Calculated properties

PbMn3I8 (space group R-3m) / r²SCAN+U+rVV10 / mean Mn spin magnetic moment including the spin polarization it induces 5 μB
PdCd2 (space group P-3m1) / vdW-DF3-opt2 (remark: without LO-TO splitting) / highest optical phonon frequency at Γ 172 cm-1